Computed values

## Sr4Ta3VO12 in R-3, (01-18) surface
r2SCAN results
remark: perhaps lowered by a distortion
surface energy: 1.24 J/m2

## Al$_2$Ge$_2$O$_7$ in P$\bar{1}$, #2, ($\bar{1}$43)-oriented surface
r2SCAN results
surface energy: 1.46 J/m2